Simulation summary

Within r²SCAN+U shifted to the HSE06 gap, NiSr2F8 (C2/m, No. 12) is found to have a direct-transition absorption onset at α = 1 × 10⁴ cm⁻¹ of 3.41 eV, a calculated blueshift of the absorption onset from the bandgap of 0.27 eV, a direct-transition absorption onset at α = 10 × 10⁴ cm⁻¹ of 4.59 eV, an α at 589 nm (direct transitions only) of 0.00 per μm and a limiting efficiency of a 0.5-micrometre-thick solar cell based on the direct absorption spectrum of 1.6 %.

CaAg2Se2O6 (C2/m, No. 12) was studied in r²SCAN shifted to the HSE06 gap, where its direct-transition absorption onset at α = 1 × 10⁴ cm⁻¹ equals 3.78 eV, its calculated blueshift of the absorption onset from the bandgap equals 0.18 eV, its direct-transition absorption onset at α = 10 × 10⁴ cm⁻¹ equals 4.55 eV, its α at 589 nm (direct transitions only) equals 0.00 per μm and its limiting efficiency of a 0.5-micrometre-thick solar cell based on the direct absorption spectrum equals 0.3 %.

Within r²SCAN shifted to the HSE06 gap, In2CaSi2O8 (P2_1/c, No. 14) is found to have a direct-transition absorption onset at α = 1 × 10⁴ cm⁻¹ of 5.42 eV, a calculated blueshift of the absorption onset from the bandgap of 0.79 eV, a direct-transition absorption onset at α = 10 × 10⁴ cm⁻¹ of 5.95 eV, an α at 589 nm (direct transitions only) of 0.00 per μm and a limiting efficiency of a 0.5-micrometre-thick solar cell based on the direct absorption spectrum of 0.0 %.

Within r²SCAN+rVV10 shifted to the HSE06 gap, Co(C4H6N8)(N3)2 (P-1, No. 2) is found to have a direct-transition absorption onset at α = 1 × 10⁴ cm⁻¹ of 4.10 eV, a calculated blueshift of the absorption onset from the bandgap of 0.60 eV, a direct-transition absorption onset at α = 10 × 10⁴ cm⁻¹ of 4.14 eV, an α at 589 nm (direct transitions only) of 0.00 per μm and a limiting efficiency of a 0.5-micrometre-thick solar cell based on the direct absorption spectrum of 0.3 %.

Within r²SCAN shifted to the HSE06 gap, BaCdF4 (Cmc21) is found to have a direct-transition absorption onset at α = 1 × 10⁴ cm⁻¹ of 6.86 eV, a calculated blueshift of the absorption onset from the bandgap of 0.91 eV, a direct-transition absorption onset at α = 10 × 10⁴ cm⁻¹ of 7.43 eV, an α at 589 nm (direct transitions only) of 0.00 per μm and a limiting efficiency of a 0.5-micrometre-thick solar cell based on the direct absorption spectrum of 0.0 %.

Within r²SCAN+U shifted to the HSE06 gap, FeCuFrF6 (P1, No. 1) is found to have a direct-transition absorption onset at α = 1 × 10⁴ cm⁻¹ of 3.86 eV, a calculated blueshift of the absorption onset from the bandgap of 0.00 eV, a direct-transition absorption onset at α = 10 × 10⁴ cm⁻¹ of 4.95 eV, an α at 589 nm (direct transitions only) of 0.00 per μm and a limiting efficiency of a 0.5-micrometre-thick solar cell based on the direct absorption spectrum of 0.1 %.

Within r²SCAN+rVV10 shifted to the HSE06 gap, Sm2LaNa3Se6 (C2/m, No. 12) (remark: 4f levels left out) is found to have a direct-transition absorption onset at α = 1 × 10⁴ cm⁻¹ of 3.36 eV, a calculated blueshift of the absorption onset from the bandgap of 0.70 eV, a direct-transition absorption onset at α = 10 × 10⁴ cm⁻¹ of 3.42 eV, an α at 589 nm (direct transitions only) of 0.00 per μm and a limiting efficiency of a 0.5-micrometre-thick solar cell based on the direct absorption spectrum of 1.7 %.

Within r²SCAN+rVV10 shifted to the HSE06 gap, TiZnRb2S4 (Fddd, No. 70) is found to have a direct-transition absorption onset at α = 1 × 10⁴ cm⁻¹ of 3.68 eV, a calculated blueshift of the absorption onset from the bandgap of 0.22 eV, a direct-transition absorption onset at α = 10 × 10⁴ cm⁻¹ of 3.93 eV, an α at 589 nm (direct transitions only) of 0.00 per μm and a limiting efficiency of a 0.5-micrometre-thick solar cell based on the direct absorption spectrum of 0.8 %.

Cs2Zn5(HPO4)6·4H2O (P-1, No. 2) was studied in r²SCAN+rVV10 shifted to the HSE06 gap, where its direct-transition absorption onset at α = 1 × 10⁴ cm⁻¹ equals 7.21 eV, its calculated blueshift of the absorption onset from the bandgap equals 0.80 eV, its direct-transition absorption onset at α = 10 × 10⁴ cm⁻¹ equals 8.05 eV, its α at 589 nm (direct transitions only) equals 0.00 per μm and its limiting efficiency of a 0.5-micrometre-thick solar cell based on the direct absorption spectrum equals 0.0 %.

Within r²SCAN shifted to the HSE06 gap, HfBi2CaO6 (R3, No. 146) is found to have a direct-transition absorption onset at α = 1 × 10⁴ cm⁻¹ of 4.37 eV, a calculated blueshift of the absorption onset from the bandgap of 0.08 eV, a direct-transition absorption onset at α = 10 × 10⁴ cm⁻¹ of 4.42 eV, an α at 589 nm (direct transitions only) of 0.00 per μm and a limiting efficiency of a 0.5-micrometre-thick solar cell based on the direct absorption spectrum of 0.0 %.

SrBi2Al2O7 (R32) was studied in r²SCAN shifted to the HSE06 gap, where its direct-transition absorption onset at α = 1 × 10⁴ cm⁻¹ equals 4.68 eV, its calculated blueshift of the absorption onset from the bandgap equals 0.09 eV, its direct-transition absorption onset at α = 10 × 10⁴ cm⁻¹ equals 5.08 eV, its α at 589 nm (direct transitions only) equals 0.00 per μm and its limiting efficiency of a 0.5-micrometre-thick solar cell based on the direct absorption spectrum equals 0.0 %.

HfCs2O3 (Cmcm, No. 63) was studied in r²SCAN shifted to the HSE06 gap, where its direct-transition absorption onset at α = 1 × 10⁴ cm⁻¹ equals 5.69 eV, its calculated blueshift of the absorption onset from the bandgap equals 0.25 eV, its direct-transition absorption onset at α = 10 × 10⁴ cm⁻¹ equals 6.28 eV, its α at 589 nm (direct transitions only) equals 0.00 per μm and its limiting efficiency of a 0.5-micrometre-thick solar cell based on the direct absorption spectrum equals 0.0 %.

Within r²SCAN shifted to the HSE06 gap, NaLiMgSe2 (P3m1) is found to have a direct-transition absorption onset at α = 1 × 10⁴ cm⁻¹ of 3.29 eV, a calculated blueshift of the absorption onset from the bandgap of 0.19 eV, a direct-transition absorption onset at α = 10 × 10⁴ cm⁻¹ of 4.66 eV, an α at 589 nm (direct transitions only) of 0.00 per μm and a limiting efficiency of a 0.5-micrometre-thick solar cell based on the direct absorption spectrum of 2.4 %.

BiCmO2Cl2 (P4mm, No. 99) was studied in r²SCAN shifted to the HSE06 gap, where its direct-transition absorption onset at α = 1 × 10⁴ cm⁻¹ equals 4.01 eV, its calculated blueshift of the absorption onset from the bandgap equals 0.38 eV, its direct-transition absorption onset at α = 10 × 10⁴ cm⁻¹ equals 5.06 eV, its α at 589 nm (direct transitions only) equals 0.00 per μm and its limiting efficiency of a 0.5-micrometre-thick solar cell based on the direct absorption spectrum equals 0.0 %.

NpBa2Rb2O6 (C2/m, No. 12) was studied in r²SCAN shifted to the HSE06 gap, where its direct-transition absorption onset at α = 1 × 10⁴ cm⁻¹ equals 5.14 eV, its calculated blueshift of the absorption onset from the bandgap equals 1.00 eV, its direct-transition absorption onset at α = 10 × 10⁴ cm⁻¹ equals 5.22 eV, its α at 589 nm (direct transitions only) equals 0.00 per μm and its limiting efficiency of a 0.5-micrometre-thick solar cell based on the direct absorption spectrum equals 0.0 %.

GdSBr (P2_1/c, No. 14) was studied in r²SCAN+rVV10 shifted to the HSE06 gap, where its direct-transition absorption onset at α = 1 × 10⁴ cm⁻¹ equals 3.59 eV, its calculated blueshift of the absorption onset from the bandgap equals 0.03 eV, its direct-transition absorption onset at α = 10 × 10⁴ cm⁻¹ equals 3.98 eV, its α at 589 nm (direct transitions only) equals 0.00 per μm and its limiting efficiency of a 0.5-micrometre-thick solar cell based on the direct absorption spectrum equals 0.9 %.

Within r²SCAN+rVV10 shifted to the HSE06 gap, C6H12CaO14P2 (P-1, No. 2) is found to have a direct-transition absorption onset at α = 1 × 10⁴ cm⁻¹ of 4.80 eV, a calculated blueshift of the absorption onset from the bandgap of 0.06 eV, a direct-transition absorption onset at α = 10 × 10⁴ cm⁻¹ of 4.84 eV, an α at 589 nm (direct transitions only) of 0.00 per μm and a limiting efficiency of a 0.5-micrometre-thick solar cell based on the direct absorption spectrum of 0.0 %.

Sc2PtMgO6 (R-3, No. 148) was studied in r²SCAN shifted to the HSE06 gap, where its direct-transition absorption onset at α = 1 × 10⁴ cm⁻¹ equals 4.08 eV, its calculated blueshift of the absorption onset from the bandgap equals 0.10 eV, its direct-transition absorption onset at α = 10 × 10⁴ cm⁻¹ equals 4.42 eV, its α at 589 nm (direct transitions only) equals 0.00 per μm and its limiting efficiency of a 0.5-micrometre-thick solar cell based on the direct absorption spectrum equals 0.0 %.

Within r²SCAN shifted to the HSE06 gap, LaBO3 (Cmcm, No. 63) is found to have a direct-transition absorption onset at α = 1 × 10⁴ cm⁻¹ of 6.76 eV, a calculated blueshift of the absorption onset from the bandgap of 0.31 eV, a direct-transition absorption onset at α = 10 × 10⁴ cm⁻¹ of 6.98 eV, an α at 589 nm (direct transitions only) of 0.00 per μm and a limiting efficiency of a 0.5-micrometre-thick solar cell based on the direct absorption spectrum of 0.0 %.

Within r²SCAN shifted to the HSE06 gap, NpY2PbO8 (Cmmm, No. 65) is found to have a direct-transition absorption onset at α = 1 × 10⁴ cm⁻¹ of 3.96 eV, a calculated blueshift of the absorption onset from the bandgap of 0.99 eV, a direct-transition absorption onset at α = 10 × 10⁴ cm⁻¹ of 4.55 eV, an α at 589 nm (direct transitions only) of 0.00 per μm and a limiting efficiency of a 0.5-micrometre-thick solar cell based on the direct absorption spectrum of 0.2 %.

Within r²SCAN shifted to the HSE06 gap, KRb3As2O5 (Cm, No. 8) is found to have a direct-transition absorption onset at α = 1 × 10⁴ cm⁻¹ of 4.66 eV, a calculated blueshift of the absorption onset from the bandgap of 0.02 eV, a direct-transition absorption onset at α = 10 × 10⁴ cm⁻¹ of 4.73 eV, an α at 589 nm (direct transitions only) of 0.00 per μm and a limiting efficiency of a 0.5-micrometre-thick solar cell based on the direct absorption spectrum of 0.0 %.

Li2CsF3 (Cmcm, No. 63) was studied in r²SCAN shifted to the HSE06 gap, where its direct-transition absorption onset at α = 1 × 10⁴ cm⁻¹ equals 8.90 eV, its calculated blueshift of the absorption onset from the bandgap equals 0.10 eV, its direct-transition absorption onset at α = 10 × 10⁴ cm⁻¹ equals 9.65 eV, its α at 589 nm (direct transitions only) equals 0.00 per μm and its limiting efficiency of a 0.5-micrometre-thick solar cell based on the direct absorption spectrum equals 0.0 %.

Within r²SCAN shifted to the HSE06 gap, PrSr2SbO6 (P2_1/c, No. 14) (remark: 4f levels left out) is found to have a direct-transition absorption onset at α = 1 × 10⁴ cm⁻¹ of 5.99 eV, a calculated blueshift of the absorption onset from the bandgap of 0.51 eV, a direct-transition absorption onset at α = 10 × 10⁴ cm⁻¹ of 6.31 eV, an α at 589 nm (direct transitions only) of 0.00 per μm and a limiting efficiency of a 0.5-micrometre-thick solar cell based on the direct absorption spectrum of 0.0 %.

Mg2CuTeO6 (P1, No. 1) was studied in r²SCAN shifted to the HSE06 gap, where its direct-transition absorption onset at α = 1 × 10⁴ cm⁻¹ equals 3.85 eV, its calculated blueshift of the absorption onset from the bandgap equals 0.08 eV, its direct-transition absorption onset at α = 10 × 10⁴ cm⁻¹ equals 3.88 eV, its α at 589 nm (direct transitions only) equals 0.00 per μm and its limiting efficiency of a 0.5-micrometre-thick solar cell based on the direct absorption spectrum equals 0.2 %.

Within r²SCAN shifted to the HSE06 gap, Cs2U2O16Se3 (P-42_1m, No. 113) is found to have a direct-transition absorption onset at α = 1 × 10⁴ cm⁻¹ of 4.58 eV, a calculated blueshift of the absorption onset from the bandgap of 0.06 eV, a direct-transition absorption onset at α = 10 × 10⁴ cm⁻¹ of 4.79 eV, an α at 589 nm (direct transitions only) of 0.00 per μm and a limiting efficiency of a 0.5-micrometre-thick solar cell based on the direct absorption spectrum of 0.0 %.

C13H15ClO7 (P1, No. 1) was studied in r²SCAN+rVV10 shifted to the HSE06 gap, where its direct-transition absorption onset at α = 1 × 10⁴ cm⁻¹ equals 3.33 eV, its calculated blueshift of the absorption onset from the bandgap equals 0.19 eV, its direct-transition absorption onset at α = 10 × 10⁴ cm⁻¹ equals 3.35 eV, its α at 589 nm (direct transitions only) equals 0.00 per μm and its limiting efficiency of a 0.5-micrometre-thick solar cell based on the direct absorption spectrum equals 1.6 %.

Within r²SCAN shifted to the HSE06 gap, SiO2 (C2/m) is found to have a direct-transition absorption onset at α = 1 × 10⁴ cm⁻¹ of 9.14 eV, a calculated blueshift of the absorption onset from the bandgap of 1.80 eV, a direct-transition absorption onset at α = 10 × 10⁴ cm⁻¹ of 9.43 eV, an α at 589 nm (direct transitions only) of 0.00 per μm and a limiting efficiency of a 0.5-micrometre-thick solar cell based on the direct absorption spectrum of 0.0 %.

Within r²SCAN+rVV10 shifted to the HSE06 gap, NpSCl (Pmmn, No. 59) is found to have a direct-transition absorption onset at α = 1 × 10⁴ cm⁻¹ of 3.07 eV, a calculated blueshift of the absorption onset from the bandgap of 0.21 eV, a direct-transition absorption onset at α = 10 × 10⁴ cm⁻¹ of 3.53 eV, an α at 589 nm (direct transitions only) of 0.00 per μm and a limiting efficiency of a 0.5-micrometre-thick solar cell based on the direct absorption spectrum of 3.5 %.

Within r²SCAN shifted to the HSE06 gap, chantalite (CaAl2SiO8H4) is found to have a direct-transition absorption onset at α = 1 × 10⁴ cm⁻¹ of 7.22 eV, a calculated blueshift of the absorption onset from the bandgap of 0.52 eV, a direct-transition absorption onset at α = 10 × 10⁴ cm⁻¹ of 7.79 eV, an α at 589 nm (direct transitions only) of 0.00 per μm and a limiting efficiency of a 0.5-micrometre-thick solar cell based on the direct absorption spectrum of 0.0 %.

C2H18CdN2O12S2 (P-1, No. 2) was studied in r²SCAN+rVV10 shifted to the HSE06 gap, where its direct-transition absorption onset at α = 1 × 10⁴ cm⁻¹ equals 7.33 eV, its calculated blueshift of the absorption onset from the bandgap equals 0.62 eV, its direct-transition absorption onset at α = 10 × 10⁴ cm⁻¹ equals 8.57 eV, its α at 589 nm (direct transitions only) equals 0.00 per μm and its limiting efficiency of a 0.5-micrometre-thick solar cell based on the direct absorption spectrum equals 0.0 %.

Within r²SCAN+rVV10 shifted to the HSE06 gap, Na2CsBSeS2 (Pmmn, No. 59) is found to have a direct-transition absorption onset at α = 1 × 10⁴ cm⁻¹ of 4.18 eV, a calculated blueshift of the absorption onset from the bandgap of 0.96 eV, a direct-transition absorption onset at α = 10 × 10⁴ cm⁻¹ of 4.25 eV, an α at 589 nm (direct transitions only) of 0.00 per μm and a limiting efficiency of a 0.5-micrometre-thick solar cell based on the direct absorption spectrum of 0.5 %.

Within r²SCAN+U shifted to the HSE06 gap, MgAlCrO4 (Imma) is found to have a direct-transition absorption onset at α = 1 × 10⁴ cm⁻¹ of 5.60 eV, a calculated blueshift of the absorption onset from the bandgap of 0.41 eV, a direct-transition absorption onset at α = 10 × 10⁴ cm⁻¹ of 5.79 eV, an α at 589 nm (direct transitions only) of 0.00 per μm and a limiting efficiency of a 0.5-micrometre-thick solar cell based on the direct absorption spectrum of 0.0 %.